Simulation summary

## mercury cadmium telluride (HgCdTe₂) (space group #55)
r²SCAN results
clamped-ion permittivity ε∞ computed with the r2SCAN functional: 9.67

## Tl₄Sr₈AlNb₁₀ReO₄₀ (space group #83)
r²SCAN results
clamped-ion permittivity ε∞ computed with the r2SCAN functional: 4.68